Calculated properties

compound & symmetry & functional & result \\
\hline
Hf5GaSn3 & P63/mcm & DFT (r2SCAN) & r.m.s. amplitude of thermal vibration of Hf along the c-axis at T = 298 K 0.071 angstrom; rms displacement of Hf perpendicular to c at 298 K 0.073 angstrom; r.m.s. amplitude of thermal vibration of Ga along the c-axis at T = 298 K 0.080 angstrom; rms displacement of Ga perpendicular to c at 298 K 0.072 angstrom; r.m.s. amplitude of thermal vibration of Sn along the c-axis at T = 298 K 0.078 angstrom; rms displacement of Sn perpendicular to c at 298 K 0.070 angstrom \\
CuHf₅Sb₃ & P6₃/mcm & DFT (r2SCAN) & r.m.s. amplitude of thermal vibration of Hf along the c-axis at T = 298 K 0.069 angstrom; rms displacement of Hf perpendicular to c at 298 K 0.071 angstrom; r.m.s. amplitude of thermal vibration of Cu along the c-axis at T = 298 K 0.098 angstrom; rms displacement of Cu perpendicular to c at 298 K 0.078 angstrom; r.m.s. amplitude of thermal vibration of Sb along the c-axis at T = 298 K 0.074 angstrom; rms displacement of Sb perpendicular to c at 298 K 0.069 angstrom \\
Ba₃Sn₂ & P4₃2₁2 & DFT (r2SCAN) & r.m.s. amplitude of thermal vibration of Ba along the c-axis at T = 298 K 0.126 angstrom; rms displacement of Ba perpendicular to c at 298 K 0.133 angstrom; r.m.s. amplitude of thermal vibration of Sn along the c-axis at T = 298 K 0.112 angstrom; rms displacement of Sn perpendicular to c at 298 K 0.118 angstrom \\
ahlfeldite (NiSeO₃·2H₂O) & - & r2SCAN+U & rms vibrational amplitude of Ni in the a direction at 298 K 0.080 angstrom; u_rms(Ni) along b at 298 K 0.084 angstrom; r.m.s. amplitude of thermal vibration of Ni along the c-axis at T = 298 K 0.091 angstrom; rms vibrational amplitude of H in the a direction at 298 K 0.159 angstrom; u_rms(H) along b at 298 K 0.164 angstrom; r.m.s. amplitude of thermal vibration of H along the c-axis at T = 298 K 0.166 angstrom \\